Task: estimate the LDA result for BaP₂Pd₂ (space group P4/mmm).
Answer: unit-cell volume 96.81 Å³ and number of atoms in the cell 5

Q: What does PBE give for BiPPbZn₂ (space group P4mm)?
A: The unit cell volume is 132.8 Å³, the number of formula units Z is 1 and the volume per atom is 26.55 Å³.

Q: What does r2SCANh give for Ca₂FeO₆Os (space group P2₁/c)?
A: The unit cell volume (Z = 8) is 910.4 Å³.

Task: estimate the r²SCAN result for AsCl₃H₄Pb (space group R3).
Answer: conventional cell volume (hexagonal axes) 550.9 Å³ and number of formula units Z 3

Q: What does PBEsol give for NbO₈SnZr₂ (space group P4̄m2)?
A: The volume of the unit cell (12 atoms) is 133.3 Å³.

Task: estimate the r2SCAN+rVV10 result for AlBMo MAB phase (space group Cmcm).
Answer: unit cell volume (Z = 4) 138.1 Å³

Q: What does SevenNet-0 (machine-learned potential) give for GeInPt₆ (space group P4/mmm)?
A: The cell volume (8 atoms) is 128.3 Å³.

Task: estimate the HSE06 result for Hg₄MgSeTe₄ (space group Imm2).
Answer: unit cell volume 670.9 Å³ and number of formula units Z 2

Q: What does PBEsol give for barium cyanamide (BaCN₂) (space group P6₃/mmc)?
A: The conventional cell volume is 159.3 Å³ and the number of atoms in the cell is 8.

Task: estimate the r²SCAN result for Si₂Ti₃Zr (space group Fmm2).
Answer: cell volume V 395.0 Å³ and number of formula units Z 4

Q: What does r²SCAN give for Fe2PtGa (space group F-43m)?
A: The unit cell volume (16 atoms) is 212.2 Å³.

Q: What does SevenNet-0 (machine-learned potential) give for AlIn₃P₂Sb₂ (space group Cm)?
A: The unit-cell volume is 944.3 Å³, the number of formula units Z is 4 and the volume per atom is 29.51 Å³.

Task: estimate the SevenNet-l3i5 (machine-learned potential) result for Ag₃Ir₃Ru₂ (space group Pmm2).
Answer: conventional cell volume (Z = 1) 123.5 Å³ and volume per atom 15.43 Å³

Q: What does r2SCAN+SOC give for Cu₂GeZr (space group P6₃/mmc)?
A: The cell volume V is 121.0 Å³ and the number of formula units Z is 2.

Q: What does r²SCAN give for Al₂Sr₃ (space group Cmmm)?
A: The volume of the conventional unit cell is 384.4 Å³, the number of atoms in the cell is 10 and the volume per atom is 38.44 Å³.

Task: estimate the SOGGA11 result for Co₃PtV₂ (space group C2).
Answer: conventional cell volume (12 atoms) 152.4 Å³ and volume per atom 12.70 Å³

Q: What does HSE06 give for Na2AgNbO4 (space group I-42m)?
A: The unit cell volume (Z = 2) is 258.2 Å³ and the volume per atom is 16.14 Å³.

Task: estimate the r²SCAN result for SmRhSn (space group P-62m).
Answer: cell volume 194.9 Å³ and number of atoms in the cell 9

Task: estimate the HISS result for Ag₅Sr (space group P6/mmm).
Answer: unit cell volume 134.4 Å³ and number of atoms in the cell 6

Q: What does r²SCAN give for Ge₃NiPd₂Si (space group Cm)?
A: The unit-cell volume (28 atoms) is 447.8 Å³.

Q: What does r²SCAN give for inverse perovskite CInSc₃?
A: The unit cell volume (Z = 1) is 94.21 Å³ and the volume per atom is 18.84 Å³.

Task: estimate the r2SCAN+SOC result for WC-type zirconium monotelluride.
Answer: unit-cell volume 48.52 Å³, number of atoms in the cell 2 and volume per atom 24.26 Å³

Task: estimate the PBEsol result for NOSc₂ (space group I4₁/amd).
Answer: conventional cell volume 174.7 Å³ and number of atoms in the cell 16

Q: What does PBEsol give for MgN₂Rh₂Zn (space group P4/mmm)?
A: The unit cell volume is 70.80 Å³, the number of atoms in the cell is 6 and the volume per atom is 11.80 Å³.

Task: estimate the HSE06 result for gamma titanium aluminide.
Answer: unit-cell volume 32.09 Å³, number of formula units Z 1 and volume per atom 16.04 Å³

Task: estimate the vdW-DF result for AgNb₅ (space group Cmmm).
Answer: volume of the unit cell 223.9 Å³ and number of formula units Z 2

Task: estimate the r²SCAN result for germanium dioxide (GeO₂) (space group Cc).
Answer: volume of the unit cell 387.6 Å³ and number of atoms in the cell 24

Q: What does PBEsol give for Co₃FeMnPd₃ (space group P4mm)?
A: The conventional cell volume (Z = 1) is 99.93 Å³.

Q: What does r2SCAN+rVV10 give for HfS₂Se₄Ta₂ (space group Pm)?
A: The cell volume V (Z = 2) is 402.5 Å³ and the volume per atom is 22.36 Å³.

Q: What does MACE-MPA-0 (machine-learned potential) give for Cr2GaN (space group R3m)?
A: The volume of the conventional unit cell (hexagonal axes) is 131.0 Å³ and the number of atoms in the cell is 12.

Task: estimate the PBEsol result for LiReO4 (space group I41cd).
Answer: volume of the unit cell (Z = 16) 1429 Å³

Task: estimate the MACE-MPA-0 (machine-learned potential) result for CoFe₆MnNi₂ (space group P4mm).
Answer: cell volume V 114.9 Å³, number of formula units Z 1 and volume per atom 11.49 Å³